First-principles data

| crystal | method | static dielectric constant ε$_0$ | expt. |
|---|---|---|---|
| alpha-La$_2$S$_3$ | r2SCAN and r2SCAN+rVV10 | 18.5 | La2S3 (phase not stated): static permittivity 19.6 (at 1 kHz) |